Simulation summary

At the r²SCAN level, CaPtCu in Imma, orthorhombic shows an interband ε2 at 0.5 eV of 23, an interband ε2 at 0.75 eV of 41, an interband ε2 at 1 eV of 51, an interband ε2 at 1.25 eV of 38, an interband ε2 at 1.5 eV of 26 and an interband ε2 at 2 eV of 16. According to r²SCAN, C15 LuFe₂ has an interband ε2 at 0.5 eV of 41, an interband ε2 at 0.75 eV of 32, an interband ε2 at 1 eV of 30, an interband ε2 at 1.25 eV of 26, an interband ε2 at 1.5 eV of 22 and an interband ε2 at 2 eV of 26. At the r²SCAN level, La₂PdPt₃P₄ in P4̄m2, tetragonal shows an interband ε2 at 0.5 eV of 35, an interband ε2 at 0.75 eV of 31, an interband ε2 at 1 eV of 29, an interband ε2 at 1.25 eV of 22, an interband ε2 at 1.5 eV of 15 and an interband ε2 at 2 eV of 14. At the r²SCAN level, LiTa2Ru3 in P4/mmm shows an interband ε2 at 0.5 eV of 26, an interband ε2 at 0.75 eV of 17, an interband ε2 at 1 eV of 18, an interband ε2 at 1.25 eV of 25, an interband ε2 at 1.5 eV of 31 and an interband ε2 at 2 eV of 31. According to r²SCAN, marcasite cobalt disulfide has an interband ε2 at 0.5 eV of 22, an interband ε2 at 0.75 eV of 16, an interband ε2 at 1 eV of 8.8, an interband ε2 at 1.25 eV of 4.6, an interband ε2 at 1.5 eV of 3.5 and an interband ε2 at 2 eV of 7.3. At the r²SCAN level, Ti₂MnCu in P4/mmm, tetragonal shows an interband ε2 at 0.5 eV of 33, an interband ε2 at 0.75 eV of 21, an interband ε2 at 1 eV of 21, an interband ε2 at 1.25 eV of 20, an interband ε2 at 1.5 eV of 21 and an interband ε2 at 2 eV of 22. At the r²SCAN level, Pd₈Ga₂Te in C2/m, monoclinic shows an interband ε2 at 0.5 eV of 68, an interband ε2 at 0.75 eV of 41, an interband ε2 at 1 eV of 30, an interband ε2 at 1.25 eV of 24, an interband ε2 at 1.5 eV of 22 and an interband ε2 at 2 eV of 17. According to r²SCAN, Ag₂Au₃Sn in Cmmm, orthorhombic has an interband ε2 at 0.5 eV of 103, an interband ε2 at 0.75 eV of 62, an interband ε2 at 1 eV of 39, an interband ε2 at 1.25 eV of 22, an interband ε2 at 1.5 eV of 17 and an interband ε2 at 2 eV of 14. At the r²SCAN level, La₂AuZn₇ in P4̄m2, tetragonal shows an interband ε2 at 3 eV of 6.2 and an interband ε2 at 5 eV of 7.6. According to r²SCAN, Er₂Pt in Pnma, orthorhombic has an interband ε2 at 0.5 eV of 73, an interband ε2 at 0.75 eV of 39, an interband ε2 at 1 eV of 21, an interband ε2 at 1.25 eV of 15, an interband ε2 at 1.5 eV of 13 and an interband ε2 at 2 eV of 18. At the r²SCAN level, AgNiTe in F4̄3m, cubic shows an interband ε2 at 3 eV of 11 and an interband ε2 at 5 eV of 15. According to r²SCAN, ordered BaIn₀.₅Ga₁.₅ in Cm, monoclinic has an interband ε2 at 0.5 eV of 28, an interband ε2 at 0.75 eV of 22, an interband ε2 at 1 eV of 19, an interband ε2 at 1.25 eV of 28, an interband ε2 at 1.5 eV of 32 and an interband ε2 at 2 eV of 31.